Calculated properties

When BaCuF₄ (space group Cmc2₁) is calculated with hybrid DFT (HSE06) (remark: other calculations of this phase find no net moment), the total spin moment is 1.00 μB per formula unit.

We ran r²SCAN+rVV10 on Mn₂AsPSe₈ (space group P1̄) (remark: another spin order may be lower) and found that its magnetic moment is 4.79 μB/formula unit.

When ScGaAl₂O₆ (space group Cm) is calculated with DFT (r2SCAN), the net moment per formula unit is 0.00 μB.

We ran DFT (r2SCAN) on Bi₂Co₂Al₂O₉ (space group Pbam) and found that its total magnetic moment is 0.00 μB per formula unit.

When Sr₃MoCrO₇ (space group I4mm) is calculated with PBE+U, the magnetic moment per formula unit is 0.00 μB.

When Cr₂AlB₂ MAB phase is calculated with DFT (r2SCAN), the M_tot is 0.00 μB per formula unit.

We ran DFT (PBEsol) on Na₂PuCl₆ (space group C2/m) (remark: another spin order may be lower) and found that its magnetic moment is 4.00 μB per formula unit.

We ran DFT (r2SCAN) on Ag₈Cd₁₅Al₈WO₃₂ (space group I4̄) and found that its total spin moment is 0.00 μB per formula unit.

We ran r²SCAN+rVV10 on BiSbSe₂I₂ (space group P2₁/m) and found that its total spin moment is 0.00 μB/formula unit.

When BiVSe₄ (space group P6̄m2) is calculated with PBE+D3(BJ) (remark: another spin order may be lower), the net moment m per formula unit is 0.99 Bohr magnetons.

We ran hybrid DFT (HSE06) on Al₄Si₃N₈ (space group R3m) and found that its total magnetic moment is 0.00 μB per formula unit.

We ran DFT (r2SCAN) on SrAl₂O(BO₃)₂ (space group R3̄c) and found that its magnetic moment is 0.00 μB/formula unit.